DFT results

r²SCAN+rVV10 predicts that rhombohedral FeIn2Se3S in R-3m, #166 has a calculated density of 5.57 g/cm³, an E_hull (compound itself excluded from the hull) of 47 meV/atom and an energy of cohesion of 3.64 eV per atom.
r²SCAN gives Pb2ZrTiO6 in P4mm a √⟨u²⟩ per Cartesian component for Pb at 298 K of 0.114 Å, a √⟨u²⟩ per Cartesian component for Zr at 298 K of 0.066 Å, a √⟨u²⟩ per Cartesian component for Ti at 298 K of 0.072 Å and a √⟨u²⟩ per Cartesian component for O at 298 K of 0.102 Å.
r²SCAN gives Na2LiVO4 in Pmn21 a modulus of the lithium nuclear quadrupole coupling e²Qq/h of 0.064 MHz, a highest zero-field quadrupole resonance frequency of the Li nuclei of 0.033 MHz, a principal EFG component Vzz at the V site of 1.41 ×10²¹ V/m², a V quadrupolar asymmetry parameter ηQ of 0.32, a modulus of the vanadium nuclear quadrupole coupling e²Qq/h of 1.78 MHz and a highest zero-field quadrupole resonance frequency of the V nuclei of 0.377 MHz.
r²SCAN predicts that tetragonal Sc2Pt9Au in P4/mmm, #123 has a density of states at the Fermi energy of 0.87 per eV per atom.